Simulation summary

La11Ni4Ge6 (space group C2/m); r²SCAN; La 5d projected DOS at the Fermi level (states/eV per La atom) 0.64; La 4f projected DOS at the Fermi level (states/eV per La atom) 0.052; Ni 3d projected DOS at the Fermi level (states/eV per Ni atom) 0.27; Ge 4s projected DOS at the Fermi level (states/eV per Ge atom) 0.007; Ge 4p projected DOS at the Fermi level (states/eV per Ge atom) 0.18
SrAu3Al2 (space group Pnma), (001) surface, ending in Sr (out of SrAu) over Au (out of SrAu) and 2 Al; r²SCAN; change in distance of the outermost Sr atoms from the slab midplane on relaxation -0.27 Å
Pt9CuIn2 intermetallic (space group #123), neutral Pt vacancy (site 4 of 4), 24-site supercell, all Δμ = 0 relative to the elemental phases; PBEsol; energy of formation 1.11 eV
LaYPt4Sn2 intermetallic (space group #187); r²SCAN; interband contribution to ε_2 at 0.5 eV 57; interband contribution to ε_2 at 0.75 eV 40; interband contribution to ε_2 at 1 eV 31; interband contribution to ε_2 at 1.25 eV 16; interband contribution to ε_2 at 1.5 eV 11; interband contribution to ε_2 at 2 eV 8.9